First-principles data

* Cu2ScInO4 (No. 164), electron transport: HSE06+SOC S at carrier concentration 1e+18 cm⁻³ and T = 300 K -418 μV/K, S at carrier concentration 1e+19 cm⁻³ and T = 300 K -227 μV/K, S at carrier concentration 1e+20 cm⁻³ and T = 300 K -81 μV/K
* NiIn7V8O32 (No. 12): HSE06 calculated bandgap energy 2.15 eV
* TiAl5 (No. 167): r2SCAN electronic density of states near the Fermi level (within about 0.4 eV) 0.571 states/eV per atom
* ScCo2Sn (Fm-3m), -1.5% biaxial strain in the (001) plane: PET-OMat-S (machine-learned potential) strain energy Es 4.999 meV/atom, mean in-plane stress (negative in compression) -3.517 GPa
* Y3CoB7 (Cmcm): r2SCAN ⟨V_Bader⟩(Y) 13.7 Å^3, ⟨V_Bader⟩(Co) 10.6 Å^3, ⟨V_Bader⟩(B) 10.5 Å^3
* Ca6AlN5 (P63/mcm), electrons: HSE06+SOC S at carrier concentration 1e+18 cm⁻³ and T = 300 K -370 μV/K, S at carrier concentration 1e+19 cm⁻³ and T = 300 K -183 μV/K, S at carrier concentration 1e+20 cm⁻³ and T = 300 K -55 μV/K
* Hf2SiGe (Fm-3m), at 12 GPa: r2SCAN electronic density of states near the Fermi level (within about 0.2 eV) 1.067 states/eV per atom, average Fermi velocity 3.863 10⁵ m/s
* Nb3V2B6 (No. 65): r2SCAN imaginary part of the dielectric constant due to interband transitions at 3 eV 16, imaginary part of the dielectric constant due to interband transitions at 5 eV 12
* ZnBeTe2 (Cm): r²SCAN+rVV10 mh* (∥ b) 0.20 m₀, m* of holes at 25° from the normal to (001) 0.52 m₀, [10−1] hole mass 1.8 m₀
* ZrNb2Ru3 (No. 123): r2SCAN DOS at EF 0.91 per eV per atom
* Ag2HgSiSe4 (No. 121): r²SCAN+rVV10 crystallographic density Dx 6.21 g/cm^3
* Cs2N3Cl (P4/mbm): PBEsol+D3(BJ) CBM effective mass 0.87 m₀
* trirutile-type MgBi2O6: r2SCAN V/N 12.8 Å^3/atom
* Ac2O3 (No. 164), electron transport: HSE06+SOC (PF/τ)_max (300 K, abs(S) ≥ 100 μV/K) 2.4 ×10¹⁰ W/(m K² s)
* SrIn6Sn (Cmmm): r2SCAN ⟨V_Bader⟩(Sr) 19.6 Å^3, ⟨V_Bader⟩(In) 28.5 Å^3, ⟨V_Bader⟩(Sn) 30.7 Å^3
* Ta5NbMo4 (No. 123): r2SCAN resistivity–mean free path product along the worst axis 11.8 ×10⁻¹⁶ Ω m²
* K2MnNb6Cl18 (No. 148): r²SCAN+U shifted to the HSE06 gap long-wavelength refractive index 2.52, high-frequency dielectric constant 6.35, n(589 nm) 2.00, birefringence in the long-wavelength limit 0.009, birefringence Δn at 589 nm 0.131, energy at which direct absorption first reaches 1 per micrometre 1.57 eV
* MnB4 (No. 58), (101) surface, B-terminated, with B and Mn beneath: r2SCAN work function Φ 4.95 eV
* SrAg2SnSeS3 (P1): r²SCAN+rVV10 stiffness matrix element C44 18.2 GPa, stiffness matrix element C55 17.1 GPa, stiffness matrix element C66 15.6 GPa, stiffness matrix element C14 -5.6 GPa, stiffness matrix element C15 6.7 GPa, stiffness matrix element C16 -4.7 GPa
* CoSb3(PO4)6 (P1): r²SCAN+U VBM offset between the two spin channels 0.10 eV, energy separation between the spin-up and spin-down conduction band minima 1.48 eV
* Mg5Zn (No. 155), Ga incorporated on the Zn sublattice (Ga_Zn), sublattice concentration 1/8: HSE06 substitution energy E_sub -0.17 eV
* YCu4Zn (No. 216): r2SCAN unscreened Drude ħω_p 4.67 eV, lowest volume plasmon energy Ep 13.10 eV, −ε1/ε2 at 633 nm 0.44, solar absorptance of an opaque sample 38 %, visible light transmittance of a 10 nm film 23 %, mean interband ε″ (800–2500 nm) 33
* GaAl2PSb2 (Cm): r²SCAN+D3(BJ)-ATM E_form -0.34 eV per atom
* Sr2Bi2O5 (No. 62): optB86b-vdW V/N 18.8 Å^3/atom
* In2SnS (No. 166): PBEsol V/N 24.6 Å^3/atom
* EuGe2-type CaSi2: r2SCAN small-sphere absorption in water over the 400–700 nm range 8.8 μm²/μm³, small-sphere absorption in water over the 700–1350 nm range 2.3 μm²/μm³
* Ca2Pd2Zn (No. 15): r2SCAN imaginary part of the dielectric constant due to interband transitions at 3 eV 7.4, imaginary part of the dielectric constant due to interband transitions at 5 eV 4.1
* Fr2NaAlCl6 (Fm-3m), (110) surface, 10.9 Å film: PBEsol CBM depth below vacuum 2.79 eV
* BiAsS3 (No. 62): r²SCAN+rVV10 and r²SCAN dimensionless Fröhlich coupling strength for electrons 0.995, electron polaron binding energy Ep 23 meV, polaron mass for electrons 0.35 m₀, ⟨ħω_LO⟩ 25 meV
* MnNi6Al (No. 123): r2SCAN real part ε1 of the complex permittivity for 633 nm light -4.9, ε2 at 633 nm 30
* La2SiO5 (No. 15), hole-type charge carriers: HSE06+SOC S at carrier concentration 1e+18 cm⁻³ and T = 600 K 705 μV/K, S at carrier concentration 1e+19 cm⁻³ and T = 600 K 507 μV/K, S at carrier concentration 1e+20 cm⁻³ and T = 600 K 309 μV/K, S at carrier concentration 1e+21 cm⁻³ and T = 600 K 113 μV/K
* BaSiF6 (R-3m): r2SCAN stiffness matrix element C11 110 GPa, stiffness matrix element C12 42.6 GPa, stiffness matrix element C13 30.5 GPa, stiffness matrix element C33 137 GPa, stiffness matrix element C44 18.7 GPa, stiffness matrix element C14 2.6 GPa